Fe2Ni3 in C2/m by EAM (force field) -> unit cell volume 106.0 Å³, number of formula units Z 2
hcp silver in P6<sub>3</sub>/mmc by PBE -> unit-cell volume 35.71 Å³, number of atoms in the cell 2, volume per atom 17.85 Å³
BiY<sub>4</sub>P<sub>3</sub>S<sub>4</sub> in I-42m by r2SCAN -> volume of the conventional unit cell (24 atoms) 500.4 Å³, volume per atom 20.85 Å³
Ni<sub>7</sub>Ag intermetallic in Fm-3m by EAM (force field) -> cell volume V 378.7 Å³, number of formula units Z 4
V<sub>4</sub>Rh intermetallic in I4/m by SevenNet-l3i5 (machine-learned potential) -> unit cell volume 136.0 Å³, number of atoms in the cell 10
lanthanum aluminum germanide La<sub>2</sub>AlGe in C2 by PET-MAD-S 1.6 (machine-learned potential) -> unit-cell volume 223.3 Å³, number of atoms in the cell 8
iridium aluminum silicide Ir<sub>3</sub>Al<sub>4</sub>Si<sub>3</sub> in Im-3m by PBE -> unit cell volume (Z = 4) 646.0 Å³
MoB in I41/amd by r2SCAN -> unit cell volume 164.7 Å³, number of formula units Z 8